First-principles data

CoIrV2 (space group R-3m)
functional: HSE06 hybrid DFT
remark: not the ground state; doubtful
unit cell volume (hexagonal axes, 12 atoms): 161.3 Å³
volume per atom: 13.44 Å³

LaSrLiF6 (space group P3)
functional: r2SCAN meta-GGA
cell volume: 118.0 Å³
number of formula units Z: 1
volume per atom: 13.11 Å³

Al2AsSb (space group P-4m2)
functional: r2SCAN+D3(BJ)
unit cell volume: 102.9 Å³
number of formula units Z: 1

vanadium monoxide (space group Pmmn)
functional: r2SCAN+U+rVV10
volume of the unit cell (Z = 2): 39.64 Å³

LiCaAl4 (space group F-43m)
functional: r2SCAN meta-GGA
volume of the conventional unit cell: 477.1 Å³
number of formula units Z: 4

2H-SnS2 (space group P-3m1)
functional: rev-vdW-DF2
cell volume (Z = 1): 69.25 Å³
volume per atom: 23.08 Å³

thortveitite-type scandium disilicate
functional: PET-MAD-S 1.6 (machine-learned potential)
cell volume V: 253.4 Å³
number of formula units Z: 2
volume per atom: 11.52 Å³

Al2GaLuO6 (space group R3)
functional: revPBE
cell volume (hexagonal axes, Z = 3): 316.1 Å³
volume per atom: 10.54 Å³

Be4MgSrN4 (space group P4/mcc)
functional: HSE06 hybrid DFT
unit cell volume: 247.0 Å³
number of atoms in the cell: 20
volume per atom: 12.35 Å³

Al2Ca3Ge3O12 garnet
functional: r2SCAN meta-GGA
unit cell volume: 1779 Å³
number of atoms in the cell: 160

CuNi2Co (space group P4mm)
functional: MACE-MPA-0 (machine-learned potential)
unit cell volume (Z = 1): 44.76 Å³

CuTa2As4 (space group P-4m2)
functional: r2SCAN meta-GGA
cell volume (Z = 1): 121.7 Å³